Computed values

Within r²SCAN, Pd2Au4Bi3 in C2/m is found to have a principal EFG component Vzz at the Pd site of -1.81 ×10²¹ V/m², a Pd-site field-gradient asymmetry parameter of 0.15, a Pd quadrupolar coupling magnitude of 28.9 MHz and a highest Pd NQR frequency of 8.64 MHz.

the Ba-Ca compound Ba5Ca4 in I4/mmm, #139 was studied in r²SCAN, where its principal EFG component Vzz at the Ca site equals 0.87 ×10²¹ V/m², its Ca-site field-gradient asymmetry parameter equals 0.71, its Ca quadrupolar coupling magnitude equals 0.854 MHz and its highest Ca NQR frequency equals 0.173 MHz.

CsCuPaTe3 (cesium copper protactinium telluride) in Cmcm, #63 was studied in r2SCAN+rVV10, where its principal EFG component Vzz at the Cs site equals 3.79 ×10²¹ V/m², its Cs-site field-gradient asymmetry parameter equals 0.90, its Cs quadrupolar coupling magnitude equals 0.314 MHz, its highest Cs NQR frequency equals 0.062 MHz, its principal EFG component Vzz at the Cu site equals -0.44 ×10²¹ V/m² and its Cu-site field-gradient asymmetry parameter equals 0.46.

Br4 Cl2 Cs2 Se1 in I4/mmm, #139 was studied in r2SCAN+rVV10, where its principal EFG component Vzz at the Cs site equals -0.86 ×10²¹ V/m², its Cs-site field-gradient asymmetry parameter equals 0.00, its Cs quadrupolar coupling magnitude equals 0.071 MHz, its highest Cs NQR frequency equals 0.015 MHz, its principal EFG component Vzz at the Se site equals 8.42 ×10²¹ V/m² and its Se-site field-gradient asymmetry parameter equals 0.00.

Within r²SCAN, CaCu4As2 in P42/mnm is found to have a principal EFG component Vzz at the Ca site of -1.20 ×10²¹ V/m², a Ca-site field-gradient asymmetry parameter of 0.19, a Ca quadrupolar coupling magnitude of 1.18 MHz, a highest Ca NQR frequency of 0.252 MHz, a principal EFG component Vzz at the Cu site of 1.05 ×10²¹ V/m² and a Cu-site field-gradient asymmetry parameter of 0.10.

Within r²SCAN, AgAuP3 (silver gold phosphide) in C2/m, #12 is found to have a principal EFG component Vzz at the Ag site of -21.0 ×10²¹ V/m² and an Ag-site field-gradient asymmetry parameter of 0.09.

the Ba-Ag-Ga compound Ba12Ag6Ga in Im-3, #204 was studied in r²SCAN, where its principal EFG component Vzz at the Ga site equals 0.00 ×10²¹ V/m².

Within r2SCAN+rVV10, YAlTe3 (yttrium aluminum telluride) in Ama2, #40 is found to have a principal EFG component Vzz at the Y site of -2.40 ×10²¹ V/m², an Y-site field-gradient asymmetry parameter of 0.90, a principal EFG component Vzz at the Al site of -0.75 ×10²¹ V/m², an Al-site field-gradient asymmetry parameter of 0.88, an Al quadrupolar coupling magnitude of 2.66 MHz and a highest Al NQR frequency of 0.717 MHz.

Within r²SCAN, Pd8PtIn2 in C2/m is found to have a principal EFG component Vzz at the In site of 4.35 ×10²¹ V/m², an In-site field-gradient asymmetry parameter of 0.98, an In quadrupolar coupling magnitude of 81.3 MHz and a highest In NQR frequency of 12.4 MHz.

Within r²SCAN, Ti5SnSi2 (titanium tin silicide) in I4/mcm, #140 is found to have a principal EFG component Vzz at the Sn site of 4.26 ×10²¹ V/m², a Sn-site field-gradient asymmetry parameter of 0.00, a principal EFG component Vzz at the Si site of 2.31 ×10²¹ V/m² and a Si-site field-gradient asymmetry parameter of 0.26.

Rb4AcU3Te8 (rubidium actinium uranium telluride) in R-3m, #166 was studied in r2SCAN+rVV10, where its principal EFG component Vzz at the Ac site equals 5.54 ×10²¹ V/m² and its Ac-site field-gradient asymmetry parameter equals 0.00.

Ca2CuAl in Amm2 was studied in r²SCAN, where its principal EFG component Vzz at the Cu site equals -2.72 ×10²¹ V/m², its Cu-site field-gradient asymmetry parameter equals 0.83, its Cu quadrupolar coupling magnitude equals 14.5 MHz, its highest Cu NQR frequency equals 8.01 MHz, its principal EFG component Vzz at the Al site equals -0.89 ×10²¹ V/m² and its Al-site field-gradient asymmetry parameter equals 0.08.

Within r²SCAN, the Sc-Bi compound Sc2Bi in I4/mmm, #139 is found to have a principal EFG component Vzz at the Bi site of -2.41 ×10²¹ V/m², a Bi-site field-gradient asymmetry parameter of 0.00, a Bi quadrupolar coupling magnitude of 24.6 MHz and a highest Bi NQR frequency of 4.10 MHz.

Within r2SCAN+rVV10, Na8OI3Br3 in R-3m is found to have a principal EFG component Vzz at the O site of -0.46 ×10²¹ V/m², an O-site field-gradient asymmetry parameter of 0.00, an O quadrupolar coupling magnitude of 0.282 MHz, a highest O NQR frequency of 0.085 MHz, a principal EFG component Vzz at the I site of 9.65 ×10²¹ V/m² and an I-site field-gradient asymmetry parameter of 0.36.

Within r2SCAN+rVV10, Rb6Au2ICl3 in C2/m is found to have a principal EFG component Vzz at the I site of -2.69 ×10²¹ V/m², an I-site field-gradient asymmetry parameter of 0.65, an I quadrupolar coupling magnitude of 44.8 MHz and a highest I NQR frequency of 12.6 MHz.

Na3MnNp2Te6 (sodium manganese neptunium telluride) in C2/m, #12 was studied in r2SCAN+rVV10, where its principal EFG component Vzz at the Mn site equals 0.09 ×10²¹ V/m², its Mn-site field-gradient asymmetry parameter equals 0.41, its Mn quadrupolar coupling magnitude equals 0.753 MHz and its highest Mn NQR frequency equals 0.219 MHz.

Within r2SCAN+rVV10, Tc2SeS3 in P-1 is found to have a principal EFG component Vzz at the Se site of -10.8 ×10²¹ V/m² and a Se-site field-gradient asymmetry parameter of 0.29.

Within r²SCAN, Al2 O7 Te2 in C2/c, #15 is found to have a principal EFG component Vzz at the Al site of 1.36 ×10²¹ V/m², an Al-site field-gradient asymmetry parameter of 0.83, an Al quadrupolar coupling magnitude of 4.83 MHz, a highest Al NQR frequency of 1.31 MHz, a principal EFG component Vzz at the Te site of -44.5 ×10²¹ V/m² and a Te-site field-gradient asymmetry parameter of 0.15.

At1 Br1 Tl2 in R-3m, #166 was studied in r2SCAN+rVV10, where its principal EFG component Vzz at the Tl site equals 0.64 ×10²¹ V/m², its Tl-site field-gradient asymmetry parameter equals 0.00, its principal EFG component Vzz at the At site equals 5.56 ×10²¹ V/m², its At-site field-gradient asymmetry parameter equals 0.00, its principal EFG component Vzz at the Br site equals -2.53 ×10²¹ V/m² and its Br-site field-gradient asymmetry parameter equals 0.00.

Within r²SCAN, the Ca-Y-Ga compound CaY2Ga2 in P4/mbm, #127 is found to have a principal EFG component Vzz at the Y site of 5.85 ×10²¹ V/m².

Cs2RbGdF6 in P21/c was studied in r²SCAN, where its principal EFG component Vzz at the Cs site equals -4.03 ×10²¹ V/m², its Cs-site field-gradient asymmetry parameter equals 0.17, its Cs quadrupolar coupling magnitude equals 0.335 MHz, its highest Cs NQR frequency equals 0.071 MHz, its principal EFG component Vzz at the Rb site equals 1.00 ×10²¹ V/m² and its Rb-site field-gradient asymmetry parameter equals 0.73.

SrBiAuTe3 (strontium bismuth gold telluride) in P2_1/m, #11 was studied in r2SCAN+rVV10, where its principal EFG component Vzz at the Sr site equals 1.78 ×10²¹ V/m², its Sr-site field-gradient asymmetry parameter equals 0.33, its Sr quadrupolar coupling magnitude equals 13.1 MHz, its highest Sr NQR frequency equals 2.16 MHz, its principal EFG component Vzz at the Bi site equals -12.6 ×10²¹ V/m² and its Bi-site field-gradient asymmetry parameter equals 0.22.

Mn8Ge2B3 in Pmmn was studied in r²SCAN, where its principal EFG component Vzz at the Ge site equals 10.6 ×10²¹ V/m², its Ge-site field-gradient asymmetry parameter equals 0.26, its Ge quadrupolar coupling magnitude equals 50.3 MHz and its highest Ge NQR frequency equals 8.34 MHz.

Within r²SCAN, Y5TeS4 in C2/m is found to have a principal EFG component Vzz at the Te site of 4.96 ×10²¹ V/m² and a Te-site field-gradient asymmetry parameter of 0.37.

Within r2SCAN+rVV10, C13H19BO3 in P-1 is found to have a principal EFG component Vzz at the B site of 2.82 ×10²¹ V/m², a B-site field-gradient asymmetry parameter of 0.56, a B quadrupolar coupling magnitude of 2.76 MHz and a highest B NQR frequency of 1.45 MHz.

Within r²SCAN, the Y-Rh-Ga compound YRhGa6 in P4/mmm, #123 is found to have a principal EFG component Vzz at the Y site of 5.36 ×10²¹ V/m², an Y-site field-gradient asymmetry parameter of 0.00, a principal EFG component Vzz at the Rh site of 1.27 ×10²¹ V/m² and a Rh-site field-gradient asymmetry parameter of 0.00.

TaP2O7 in Pa-3 was studied in r²SCAN, where its principal EFG component Vzz at the Ta site equals 14.1 ×10²¹ V/m², its Ta-site field-gradient asymmetry parameter equals 0.13, its Ta quadrupolar coupling magnitude equals 1083 MHz, its highest Ta NQR frequency equals 232 MHz, its principal EFG component Vzz at the P site equals 5.07 ×10²¹ V/m² and its P-site field-gradient asymmetry parameter equals 0.42.

Within r²SCAN, the Ni-Cu-Al compound Ni6CuAl5 in Immm, #71 is found to have a principal EFG component Vzz at the Cu site of 0.29 ×10²¹ V/m², a Cu-site field-gradient asymmetry parameter of 0.89, a Cu quadrupolar coupling magnitude of 1.53 MHz and a highest Cu NQR frequency of 0.859 MHz.

Within r²SCAN, Ca2InAlF8 (calcium indium aluminum fluoride) in P2/m, #10 is found to have a principal EFG component Vzz at the Ca site of 3.32 ×10²¹ V/m², a Ca-site field-gradient asymmetry parameter of 0.22, a Ca quadrupolar coupling magnitude of 3.28 MHz, a highest Ca NQR frequency of 0.699 MHz, a principal EFG component Vzz at the In site of -9.15 ×10²¹ V/m² and an In-site field-gradient asymmetry parameter of 0.59.

Within r²SCAN, the Y-Zn-Ga compound Y3Zn9Ga2 in Immm, #71 is found to have a principal EFG component Vzz at the Ga site of 4.21 ×10²¹ V/m², a Ga-site field-gradient asymmetry parameter of 0.93, a Ga quadrupolar coupling magnitude of 17.4 MHz and a highest Ga NQR frequency of 9.87 MHz.

Within r²SCAN, the Mo-Co-Rh compound MoCo2Rh in Ama2, #40 is found to have a principal EFG component Vzz at the Mo site of -3.09 ×10²¹ V/m², a Mo-site field-gradient asymmetry parameter of 0.98, a Mo quadrupolar coupling magnitude of 1.64 MHz, a highest Mo NQR frequency of 0.436 MHz, a principal EFG component Vzz at the Rh site of 4.37 ×10²¹ V/m² and a Rh-site field-gradient asymmetry parameter of 0.63.

Within r²SCAN, Y4IrAg in F-43m is found to have a principal EFG component Vzz at the Ag site of -2.59 ×10²¹ V/m² and an Ag-site field-gradient asymmetry parameter of 0.00.